{"compound": "rhombohedral antimony telluride", "method": "PBEsol+D3(BJ)", "unit cell volume (hexagonal axes) [Å³]": 459.1, "number of formula units Z": 3, "volume per atom [Å³]": 30.61}
{"compound": "HfSnO₄", "space_group": "P2₁/m", "method": "PBE", "unit cell volume (12 atoms) [Å³]": 142.4, "volume per atom [Å³]": 11.87}
{"compound": "CuPtAgAl", "space_group": "F4̄3m", "method": "r2SCAN", "unit cell volume [Å³]": 234.1, "number of atoms in the cell": 16}
{"compound": "SnSi2Ge3", "space_group": "Pmn21", "method": "r2SCAN", "unit cell volume (Z = 2) [Å³]": 283.2}